When LaSc3H4I8 (No. 44) is calculated with B3LYP (remark: doubtful: it includes the strain energy of another functional's geometry), the ΔE_mix vs. P63/mmc LaHI2 and P63/mmc ScHI2 is 27.34 meV per atom.